First-principles data

MgZn₂BeTe₄ in I-42m was studied in HSEsol, where its cell volume (16 atoms) equals 439.4 Å³.